First-principles data

hybrid DFT (HSE06) predicts that HfSiCSn in R3m, rhombohedral has a volume of the unit cell (hexagonal axes) of 224.9 Å³ and a number of atoms in the cell of 12.
DFT (r2SCAN) gives cadmium gallium selenide (Cd₂Ga₂Se₅) in P2₁, monoclinic a volume of the unit cell of 474.8 Å³ and a number of atoms in the cell of 18.
r2SCAN+rVV10 predicts that AuHg2 in P63/mmc has a volume of the unit cell (6 atoms) of 126.2 Å³.
DFT (r2SCAN) predicts that barium nickel fluoride (BaNiF₄) in Cmc2₁, orthorhombic has a volume of the unit cell (Z = 4) of 347.1 Å³.
GFN1-xTB (tight binding) gives M-carbon (C) a volume of the unit cell (16 atoms) of 93.07 Å³.
DFT (r2SCAN) predicts that rubidium sodium magnesium hydride (RbNaMg₂H₆) in Fm3̄m, cubic has a volume of the unit cell of 502.0 Å³ and a number of atoms in the cell of 40.
DFT (r2SCAN) gives CaPd₆In₅ intermetallic in Cmmm, orthorhombic a volume of the unit cell (Z = 2) of 431.3 Å³.
DFT (r2SCAN) predicts that GeSe₂ in I4̄2d, tetragonal has a volume of the unit cell (12 atoms) of 338.4 Å³.